When zinc-blende ScN [F-43m] is calculated with r2SCAN+rVV10, the unit cell volume is 115.0 Å³ and the number of formula units Z is 4.
We ran PBE0 on BeAl2O4 [R3m] and found that its conventional cell volume (hexagonal axes, 126 atoms) is 1018 Å³ and its volume per atom is 8.080 Å³.
We ran DFT-LDA on cubic K3Sb [Fm-3m] and found that its volume of the unit cell is 549.3 Å³ and its number of formula units Z is 4.
We ran r²SCAN on CaIr$_{2}$Ti$_{2}$ [I4/mmm, #139] and found that its unit cell volume (10 atoms) is 193.8 Å³ and its volume per atom is 19.38 Å³.
When HfRhScZn [P4mm, #99] is calculated with r²SCAN, the cell volume V is 70.24 Å³ and the number of atoms in the cell is 4.
When CaMg$_{2}$Sb$_{2}$ [P-3m1, #164] is calculated with r²SCAN, the cell volume is 142.6 Å³ and the number of formula units Z is 1.
We ran r2SCAN+D3(BJ) on O$_{2}$Se [P4$_{2}$/mbc, #135] and found that its conventional cell volume is 348.1 Å³ and its number of formula units Z is 8.
We ran r²SCAN on CuGeLa [P-6m2, #187] and found that its unit-cell volume is 66.15 Å³ and its number of formula units Z is 1.
We ran PET-OMAD-S (machine-learned potential) on AlPtSn [F-43m, #216] and found that its volume of the conventional unit cell (12 atoms) is 232.9 Å³.
We ran r2SCAN+rVV10 on RbNa2P [Fm-3m] and found that its cell volume (16 atoms) is 388.3 Å³.
We ran HSE on AuNSr$_{6}$ [C2/m, #12] and found that its unit cell volume is 643.5 Å³, its number of atoms in the cell is 16 and its volume per atom is 40.22 Å³.
When AsBi$_{2}$N [P4/mmm, #123] is calculated with HISS, the unit-cell volume (4 atoms) is 86.12 Å³.
When AgAu [P-3m1, #164] is calculated with optPBE-vdW, the unit cell volume is 72.70 Å³ and the number of formula units Z is 2.
We ran r²SCAN on C$_{2}$Cr$_{4}$GaLi [Pmma, #51] and found that its unit cell volume is 184.8 Å³ and its number of formula units Z is 2.
We ran r²SCAN on Pd3AgAu5 [P31m] and found that its cell volume (9 atoms) is 149.4 Å³.
We ran r²SCAN on Cu$_{3}$Ti$_{4}$ [I4/mmm, #139] and found that its unit cell volume (14 atoms) is 205.1 Å³.